- Ni3Pt2Be4 (space group No. 139): DFT (r2SCAN) (remark: the magnetic order is undecided) total magnetic moment 0.29 μB per formula unit
- Mn2Co4GaGe (space group No. 166): DFT (r2SCAN) total magnetic moment 9.29 μB per formula unit
- K2FeGeO4 (space group No. 20): r2SCAN+U total magnetic moment 0.00 μB per formula unit
- MnFe2Si (space group Fm-3m): DFT (r2SCAN) (remark: not the ground state) total magnetic moment 5.46 μB per formula unit
- β-NaFeO2-type ZnGeN2: r2SCAN+rVV10 total magnetic moment 0.00 μB per formula unit
- Zr2RuIr2Sn2 (space group No. 115): DFT (PBE) total magnetic moment 0.00 μB per formula unit
- CeRu2Si2 (space group No. 139): DFT (PBEsol) total magnetic moment 0.00 μB per formula unit
- NiAl2S4 (space group No. 12): DFT (LDA) total magnetic moment 0.00 μB per formula unit
- Y4O4NI (space group No. 164): r2SCAN+rVV10 total magnetic moment 0.00 μB per formula unit
- SmNi4Sn2 (space group I4/mcm): DFT (r2SCAN) (remark: other calculations of this phase find no net moment) total magnetic moment 5.81 μB per formula unit
- CaFeH3 (space group Pm-3m): DFT (PBEsol) total magnetic moment 1.04 μB per formula unit
- SrAg2In5 (space group No. 71): DFT (r2SCAN) total magnetic moment 0.00 μB per formula unit
- Li6PdH8 (space group No. 225): DFT (r2SCAN) total magnetic moment 0.00 μB per formula unit
- InF3 (space group R-3c): DFT (r2SCAN) total magnetic moment 0.00 μB per formula unit
- Mg2Ru5Sb3 (space group No. 166): DFT (r2SCAN) total magnetic moment 0.00 μB per formula unit
- Y4N2Te3 (space group No. 58): DFT (r2SCAN) total magnetic moment 0.00 μB per formula unit